Calculated properties

formula & space group & theory & remark & result \\
\hline
Ru$_2$In$_3$Pb & Pmma, No. 51 & r²SCAN+SOC & - & unit cell volume (Z = 2) 259.6 Å³; volume per atom 21.63 Å³ \\
AlMnGd3S7 & P6_3 & DFT (r2SCAN) & - & unit cell volume 508.1 Å³; number of atoms in the cell 24 \\
Sn3Si5 & P3m1 & PET-OMAD-S (machine-learned potential) & - & unit cell volume 198.3 Å³; number of formula units Z 1 \\
AlAuSb4O12 & P2/m & DFT (PBE) & - & unit cell volume (Z = 1) 224.1 Å³; volume per atom 12.45 Å³ \\
Th$_2$NS & R$\bar{3}$m, No. 166 & DFT (r2SCAN) & - & unit cell volume (hexagonal axes) 243.0 Å³; number of atoms in the cell 12; volume per atom 20.25 Å³ \\
MgV$_2$Se$_4$ & C2/m, No. 12 & HISS & doubtful: a missing or small moment may come from starting with too little spin, or none & unit cell volume (14 atoms) 265.0 Å³ \\
Pt$_4$Se$_5$Te$_3$ & P3m1, No. 156 & rev-vdW-DF2 & - & unit cell volume 266.2 Å³; number of atoms in the cell 12 \\
La$_2$Pt$_3$Si & Pmm2, No. 25 & AM05 & - & unit cell volume (Z = 1) 129.3 Å³; volume per atom 21.56 Å³ \\
niobium disulfide & R3m, No. 160 & r²SCAN+D3(BJ) & - & unit cell volume (hexagonal axes) 519.4 Å³; number of atoms in the cell 27 \\
Zn$_2$SeTe & P3m1, No. 156 & PET-OMat-S (machine-learned potential) & - & unit cell volume (4 atoms) 106.4 Å³ \\
HgMg4Se2Te3 & R3m & HISS & - & unit cell volume (hexagonal axes) 924.6 Å³; number of formula units Z 3 \\
Ca$_2$TaNbN$_4$ & R$\bar{3}$m, No. 166 & r²SCAN+rVV10 & - & unit cell volume (hexagonal axes) 287.3 Å³; number of formula units Z 3 \\
HfW$_2$AlN$_4$ & P3m1, No. 156 & r²SCAN+SOC & - & unit cell volume 96.27 Å³; number of formula units Z 1 \\
Co$_3$Ir & Pmm2, No. 25 & SevenNet-0 (machine-learned potential) & - & unit cell volume 46.86 Å³; number of atoms in the cell 4 \\
KNa & Pm$\bar{3}$m, No. 221 & PET-OMAD-S (machine-learned potential) & - & unit cell volume 104.8 Å³; number of formula units Z 1 \\
Cs5Na6Sc36In27Te74 & R3 & r²SCAN+rVV10 & - & unit cell volume (hexagonal axes) 13660 Å³; number of atoms in the cell 444 \\
copper(II) sulfide & Cccm, No. 66 & PET-OMat-S (machine-learned potential) & - & unit cell volume (Z = 4) 144.8 Å³ \\
Ta$_2$NbMo$_8$ & C2/m, No. 12 & PET-OMat-S (machine-learned potential) & - & unit cell volume (Z = 2) 360.5 Å³ \\
CoPtPdCu & F-43m & r²SCAN+rVV10 & - & unit cell volume (Z = 4) 213.1 Å³ \\
Pd$_3$In & Immm, No. 71 & hybrid DFT (HSE06) & - & unit cell volume (8 atoms) 128.2 Å³; volume per atom 16.03 Å³ \\
Cu$_2$FeSSe$_2$ & P3m1, No. 156 & PET-OMat-S (machine-learned potential) & - & unit cell volume 222.8 Å³; number of formula units Z 2; volume per atom 18.57 Å³ \\
AgGeI3 & P3m1 & r²SCAN+D4 & - & unit cell volume 178.8 Å³; number of formula units Z 1 \\
NbRuMo$_4$ & Cmmm, No. 65 & DFT (PBEsol) & - & unit cell volume (12 atoms) 184.2 Å³ \\
Ta$_4$Pt & R$\bar{3}$m, No. 166 & DFT (r2SCAN) & - & unit cell volume (hexagonal axes) 259.9 Å³; number of formula units Z 3 \\
Rh$_2$PtIn & I4/mmm, No. 139 & PET-MAD-S 1.6 (machine-learned potential) & - & unit cell volume 123.5 Å³; number of formula units Z 2; volume per atom 15.44 Å³ \\
PbSnHfRuO6 & F-43m & SevenNet-0 (machine-learned potential) & - & unit cell volume (Z = 4) 533.4 Å³; volume per atom 13.33 Å³ \\
Cu3Au-type AuAg$_3$ & - & DFT (r2SCAN) & - & unit cell volume (4 atoms) 69.30 Å³ \\
indium phosphide & - & DFT (r2SCAN) & - & unit cell volume (8 atoms) 206.2 Å³; volume per atom 25.77 Å³ \\
BiRbTl2I6 & Fm-3m & DFT (PBEsol) & - & unit cell volume (Z = 4) 2031 Å³ \\
Y4GePTe2 & Cmmm & hybrid DFT (HSE06) & - & unit cell volume 424.1 Å³; number of atoms in the cell 16 \\
Li$_3$Ni(BO$_3$)$_2$ & P$\bar{1}$, No. 2 & r²SCAN+U & - & unit cell volume (24 atoms) 234.0 Å³ \\
NaBiS2 & Cm & DFT (r2SCAN) & - & unit cell volume (32 atoms) 780.1 Å³ \\